Calculated properties

Formula  Space group  Functional  Result
Sc2OsRh  Fm-3m  DFT (r2SCAN)  volume of the conventional unit cell 263.2 Å³; number of formula units Z 4; volume per atom 16.45 Å³
zinc-blende GaP  -  DFT-LDA  unit cell volume 160.6 Å³; number of formula units Z 4
Na6SiWO8  P2  DFT (PBEsol)  unit-cell volume (16 atoms) 187.5 Å³
NiCoIn  P63/mmc  MACE-MPA-0 (machine-learned potential)  unit cell volume (6 atoms) 84.54 Å³